Simulation summary

According to r2SCAN meta-GGA, an interstitial He atom (He_{i}) in ScTc4Ge2 (space group P42/mnm, tetragonal) (remark: in a cell of 28 atoms) has an E_bind (single He interstitial) of -2.20 eV and a ΔV on adding one He atom of 5.1 Å^3.